TaNb2N5 [#36], (110) surface plane / r2SCAN / E_vac − E_VBM: 5.75 eV
α-La2W2O9, (100) surface plane, terminated by half a plane of O over half a plane of O and O, from the bulk band edges / r2SCAN / E_vac − E_VBM: 7.43 eV
zavaritskite (BiOF) [#129], (001) surface plane, terminated by F over Bi, from the bulk band edges / HSE06 / E_vac − E_VBM: 7.40 eV
Mg(VO)2(PO4)2 [#14], (010) surface plane, terminated by half a plane of O over V, from the bulk band edges / r2SCAN+U / E_vac − E_VBM: 6.00 eV
AgHgPS4 [#7], (010) surface plane, terminated by S over HgS, from the bulk band edges / r2SCAN / E_vac − E_VBM: 6.09 eV
FeAs4 [#12], (110) surface plane, 10.5 Å film / r2SCAN / E_vac − E_VBM: 4.96 eV
ordered Hg0.25Zn0.75S [#31], (100) surface plane, terminated by S over 2 Zn, from the bulk band edges / r2SCAN / E_vac − E_VBM: 6.17 eV
BaAl4O7 [#31], (100) surface plane, terminated by Al over 2 O, from the bulk band edges / r2SCAN / E_vac − E_VBM: 7.15 eV